With PET-MAD-S 1.6 (machine-learned potential), we obtain for K<sub>2</sub>PtC<sub>2</sub> (P-3m1, trigonal) a conventional cell volume (Z = 1) of 117.3 Å³.
With GGA-PBEsol, we obtain for La<sub>2</sub>S<sub>2</sub>Te (P-3m1, trigonal) a conventional cell volume (5 atoms) of 145.6 Å³.
Calculations on ScZr<sub>2</sub>Zn<sub>5</sub> (I4/mmm, tetragonal) with r²SCAN yield a conventional cell volume (Z = 2) of 272.3 Å³.
Calculations on MnFe<sub>2</sub> (I4/mmm, tetragonal) with r²SCAN yield a conventional cell volume of 73.50 Å³ and a number of formula units Z of 2.
Calculations on SrCaMoTe4 (Pnma) with r²SCAN yield a conventional cell volume of 1096 Å³ and a number of formula units Z of 4.
With r²SCAN, we obtain for Ti<sub>3</sub>MoRh (Cmcm, orthorhombic) a conventional cell volume (Z = 4) of 310.0 Å³ and a volume per atom of 15.50 Å³.
Calculations on InGa<sub>2</sub>AlSb<sub>4</sub> (R3m, rhombohedral) with PET-OMAD-S (machine-learned potential) yield a conventional cell volume (hexagonal axes) of 724.0 Å³, a number of atoms in the cell of 24 and a volume per atom of 30.17 Å³.
Calculations on Ag2PdAuSn2 (P4/nmm) with PET-OMat-S (machine-learned potential) yield a conventional cell volume (12 atoms) of 241.3 Å³.
With PET-MAD-S 1.6 (machine-learned potential), we obtain for CdIn2Se4 (Aem2) a conventional cell volume of 821.0 Å³, a number of atoms in the cell of 28 and a volume per atom of 29.32 Å³.
With PET-OMAD-S (machine-learned potential), we obtain for SrCaAs<sub>2</sub>P<sub>4</sub> (P1, triclinic) a conventional cell volume of 174.5 Å³, a number of formula units Z of 1 and a volume per atom of 21.81 Å³.
Calculations on SrCu4Se4 (R-3m) with r²SCAN yield a conventional cell volume (hexagonal axes) of 597.2 Å³ and a number of atoms in the cell of 27.
Calculations on NaBaAgHfS<sub>4</sub> (P-42<sub>1</sub>m, tetragonal) with HSE yield a conventional cell volume of 415.2 Å³ and a number of formula units Z of 2.
Calculations on A15 Mo<sub>3</sub>Si (Pm-3n, cubic) with GGA-PBEsol yield a conventional cell volume of 114.9 Å³ and a number of atoms in the cell of 8.
With GGA-PBEsol, we obtain for AgMgIn2V3O12 (C2/c) a conventional cell volume (Z = 4) of 1026 Å³ and a volume per atom of 13.50 Å³.
With optB86b-vdW, we obtain for RuGa2Al6 (P-62m) a conventional cell volume (Z = 1) of 145.1 Å³ and a volume per atom of 16.12 Å³.
Calculations on NiPd4 (P-3m1) with r²SCAN yield a conventional cell volume of 71.45 Å³ and a number of atoms in the cell of 5.
With DFT-LDA, we obtain for ZrTe<sub>2</sub> (P-3m1, trigonal) a conventional cell volume (Z = 1) of 83.02 Å³.
With r²SCAN, we obtain for ScHfNi4Ga2 (P-6m2) a conventional cell volume of 113.5 Å³ and a number of formula units Z of 1.
Calculations on TiVO<sub>4</sub> (Pmn2<sub>1</sub>, orthorhombic) with PET-OMat-S (machine-learned potential) yield a conventional cell volume (Z = 2) of 126.2 Å³.
With r²SCAN, we obtain for Mg<sub>2</sub>RhAl<sub>3</sub> (R-3m, rhombohedral) a conventional cell volume (hexagonal axes) of 299.6 Å³ and a number of atoms in the cell of 18.
Calculations on Ca<sub>3</sub>La<sub>3</sub>Rh<sub>3</sub>PdPt<sub>2</sub> (C2, monoclinic) with GGA-PBEsol (remark: doubtful: it relaxed to a cell whose proportions differ from the given one's by over 8%) yield a conventional cell volume (24 atoms) of 540.4 Å³.
With r²SCAN, we obtain for ZnSe (Pmmn, orthorhombic) a conventional cell volume (Z = 6) of 295.6 Å³ and a volume per atom of 24.64 Å³.
Calculations on MgCd5Te6 (Pm) with MACE-MPA-0 (machine-learned potential) yield a conventional cell volume (12 atoms) of 438.0 Å³.
Calculations on NaAlSiO<sub>4</sub> (P6<sub>3</sub>, hexagonal) with GGA-PBEsol yield a conventional cell volume (14 atoms) of 196.8 Å³.
With SCAN+rVV10, we obtain for TaCrSiC<sub>3</sub> (P3m1, trigonal) a conventional cell volume (6 atoms) of 71.20 Å³.
Calculations on Nb<sub>5</sub>GaSn<sub>2</sub> (I4/mcm, tetragonal) with r2SCAN+rVV10 yield a conventional cell volume of 582.4 Å³, a number of atoms in the cell of 32 and a volume per atom of 18.20 Å³.
With rev-vdW-DF2, we obtain for 1T-NbTe2 (P-3m1) a conventional cell volume of 83.45 Å³ and a number of atoms in the cell of 3.
Calculations on LuRuIn<sub>5</sub> (P4/mmm, tetragonal) with r²SCAN yield a conventional cell volume of 156.6 Å³, a number of atoms in the cell of 7 and a volume per atom of 22.38 Å³.
Calculations on Ba<sub>2</sub>CuAuP<sub>2</sub> (P-6m2, hexagonal) with r2SCAN+rVV10 yield a conventional cell volume of 145.7 Å³ and a number of formula units Z of 1.
With PBE+D4, we obtain for sinoite (Si<sub>2</sub>N<sub>2</sub>O) a conventional cell volume of 236.6 Å³ and a number of formula units Z of 4.
Calculations on CaLaInGa (F-43m, cubic) with GGA-PBEsol yield a conventional cell volume (Z = 4) of 427.6 Å³.
Calculations on Cu<sub>2</sub>HgSn<sub>2</sub>O<sub>4</sub> (Pmn2<sub>1</sub>, orthorhombic) with r2SCAN+rVV10 yield a conventional cell volume (72 atoms) of 969.8 Å³.